Formula; Symmetry; Method; Result
zincblende zinc monoselenide; F-43m; vdW-DF-cx; "volume of the conventional unit cell 181.5 Å³; number of formula units Z 4; volume per atom 22.69 Å³"
monoclinic K2MgZrS4; P2/m; WC; volume of the conventional unit cell (8 atoms) 180.0 Å³
tetragonal ZnCdS2; P-4m2; PET-OMAD-S (machine-learned potential); volume of the conventional unit cell (4 atoms) 87.36 Å³
cubic HfPdCuGa; F-43m; r²SCAN+rVV10; "volume of the conventional unit cell (Z = 4) 243.9 Å³; volume per atom 15.25 Å³"
monoclinic BaLaCoO4; Cm; r²SCAN+U; volume of the conventional unit cell (Z = 2) 196.7 Å³
rhombohedral perovskite LaCuO3; -; SevenNet-l3i5 (machine-learned potential); "volume of the conventional unit cell (hexagonal axes, 30 atoms) 353.9 Å³; volume per atom 11.79 Å³"
AlB2-type CrB2; P6/mmm; PBE+D3; volume of the conventional unit cell (Z = 1) 22.41 Å³
TiV2Ni9; R-3m; PBE; "volume of the conventional unit cell (hexagonal axes) 408.6 Å³; number of atoms in the cell 36; volume per atom 11.35 Å³"
tetragonal PbSnO2; P4mm; SevenNet-l3i5+D3(BJ) (machine-learned potential); "volume of the conventional unit cell 74.18 Å³; number of atoms in the cell 4"
tetragonal Cd4ZnTe5; I-4; HSE06; "volume of the conventional unit cell 678.8 Å³; number of formula units Z 2"
monoclinic GeSiO4; P2_1; PBE+D3(BJ); "volume of the conventional unit cell 182.2 Å³; number of formula units Z 2"
monoclinic caesium dihydrogen phosphate; P2_1/m; r2SCAN; volume of the conventional unit cell (16 atoms) 232.2 Å³
BiCuVO6; P1; r²SCAN+rVV10; volume of the conventional unit cell (Z = 8) 913.7 Å³
cubic SrMg3Zn12S16; I-43m; r2SCAN; "volume of the conventional unit cell (64 atoms) 1341 Å³; volume per atom 20.96 Å³"
Mg2ZnGe2O7; P-421m; PBEsol; "volume of the conventional unit cell 299.9 Å³; number of atoms in the cell 24"
monoclinic Zn3Sn2Te5; C2/m; PBEsol; "volume of the conventional unit cell 515.4 Å³; number of atoms in the cell 20; volume per atom 25.77 Å³"